| Compound | Space group | System | Method | Remark | Result |
|---|---|---|---|---|---|
| orthorhombic Ti3IrN (titanium iridium nitride) | Cmcm | Mössbauer hyperfine parameters of 193Ir | r²SCAN | - | Ir isomer shift relative to Ir metal 2.02 mm/s |
| tetragonal Ca-Zr-Ir compound CaZr2Ir3 | P4/mmm | - | r²SCAN | - | incompressibility 132 GPa |
| amorphous (Al2O3)0.5(Bi2O3)0.5 | - | - | r²SCAN+rVV10 | a learned potential made the glass | phonon heat capacity Cv(100 K) in the harmonic approximation 0.148 J g⁻¹ K⁻¹; phonon heat capacity Cv(150 K) in the harmonic approximation 0.210 J g⁻¹ K⁻¹; phonon heat capacity Cv(200 K) in the harmonic approximation 0.259 J g⁻¹ K⁻¹; phonon heat capacity Cv(250 K) in the harmonic approximation 0.298 J g⁻¹ K⁻¹; phonon heat capacity Cv(300 K) in the harmonic approximation 0.327 J g⁻¹ K⁻¹; phonon heat capacity Cv(400 K) in the harmonic approximation 0.365 J g⁻¹ K⁻¹ |
| cubic NbIr3(111) grown on trigonal CaMg2Bi2(0001) | - | - | r²SCAN+rVV10 | - | shortest film–substrate distance 2.64 Å; potential step due to the interface dipole 2.39 eV |
| monoclinic Zn3Se2S | Cc | nitrogen on the selenium site (N_Se), Wyckoff position 4a at (0.38, 0.08, 0.13), chemical potentials most favourable to the defect | r²SCAN with HSE06 band edges | - | defect formation energy of the +1 charge state for EF at the valence band edge 3.48 eV; defect formation energy of the 0 charge state for EF at the valence band edge 2.92 eV; defect formation energy of the -1 charge state for EF at the valence band edge 3.00 eV |
| cubic Ca6SnO8 (calcium tin oxide) | Fm-3m | terbium on the calcium site (Tb_Ca), optimal growth conditions for forming the defect | r²SCAN with HSE06 band edges | further charges may be stable | defect formation energy E^f for a mid-gap Fermi level -0.35 eV |
| Sc2WRu5Si2 | P4/mbm | - | r²SCAN | - | plasma energy ħω_p 0.90 eV; r.m.s. Fermi speed 2.40 ×10⁵ m/s; electrical resistivity times electron MFP 178 ×10⁻¹⁶ Ω m²; smallest intraband plasma frequency 0.84 eV; maximum plasma frequency 0.93 eV; product of resistivity and electron mean free path along the most favourable axis 147 ×10⁻¹⁶ Ω m² |
| rhombohedral LaMoN2 (lanthanum molybdenum nitride) | R-3m | same cell size and shape as InMoN2 | r²SCAN | - | electronic DOS in a window of about ±0.2 eV centered on the Fermi energy 0.519 states/eV per atom; average electron speed at the Fermi level 5.126 10⁵ m/s |
| orthorhombic La-Zn-In compound La2Zn2In | Cmmm | - | r²SCAN | - | shortest Zn–Zn distance 2.65 Å; shortest Zn–In distance 2.91 Å; shortest La–Zn distance 3.17 Å |
| trigonal TlBiF6 (thallium bismuth fluoride) | P-31c | - | HSE | - | calculated band gap 3.94 eV |
| Cd7ZnTe8 | F-43m | - | r²SCAN shifted to the HSE06 gap with spin–orbit coupling | - | linear absorption coefficient (direct transitions, 589 nm) 3.4 per μm; photovoltaic efficiency limit of a 0.5 μm film from direct optical transitions 30.1 % |
| warwickite MgScO(BO3) | - | - | r²SCAN | - | E_f -3.22 eV atom⁻¹ |
| orthorhombic In2Se (indium selenide) | Pnnm | (010) slab, In termination above Se | r²SCAN+rVV10 | - | work function Φ 4.15 eV |
| trigonal K5Li2Sr2Te3 (potassium lithium strontium telluride) | P-3m1 | - | r²SCAN+rVV10 | - | modulus of rigidity (G) 4 GPa; elastic modulus (E) 11 GPa |
| SnGe2SSe2 | P3m1 | neutral Sn vacancy (next to 6 Se), 36-atom cell | HSE | - | calculated largest eigenvalue gap in the neighborhood of the Fermi level 0.505 eV; calculated HOMO-LUMO energy gap ΔEHL 0.000 eV |
| Zr3Pd4Bi2Sb2 | I-42m | - | r²SCAN | - | pressure coefficient of the band gap dE_g/dP 15.0 meV/GPa; calculated band gap volume deformation potential -1.58 eV; calculated change in the smallest direct energy gap per unit volumetric strain -0.83 eV; K 105 GPa |
| cubic Cs2CrF6 (cesium chromium fluoride) | Fm-3m | - | r²SCAN+U | without LO-TO splitting | highest phonon wavenumber at q = 0 (without LO–TO splitting) 604 cm^-1 |
| HfAg3S4 | P-43m | - | vdW-DF2 | - | lowest zone-centre optic mode frequency (negative when imaginary) 16.28 cm^-1 |
| ilmenite-type CuVO3 | R-3 | wavelength: 589 | HSE06 with independent particles, at long wavelengths | - | n(0) (HSE06, IPA) 3.32; static birefringence Δn (HSE06, IPA) 0.275 |
| tetragonal LiTaO3 (lithium tantalum oxide) | P4/mbm | - | r²SCAN | - | mean Bader charge on lithium atoms 0.94 e; mean Bader charge on tantalum atoms 3.06 e; mean Bader charge on oxygen atoms -1.33 e |
| ZrTa2N4 | Cmcm | - | r²SCAN | - | λ_dip (reflectance) 460 nm; reflectance at the dip 21 % |
| Sr3La3Zn2RuO12 | Cm | - | r²SCAN | - | hull distance 18 meV atom⁻¹; cohesive energy (E_coh) 5.61 eV atom⁻¹; calculated density 6.28 g/cc |
| monoclinic Ag-In-Ga compound Ag3InGa9 | C2/m | - | r²SCAN | - | interband ε2 at 0.5 eV 187; interband ε2 at 0.75 eV 140; interband ε2 at 1 eV 103; interband ε2 at 1.25 eV 73; interband ε2 at 1.5 eV 49; interband ε2 at 2 eV 24 |
| Ca2Zn2GeSi | P-6m2 | - | r²SCAN | - | calculated band gap 0.00 eV |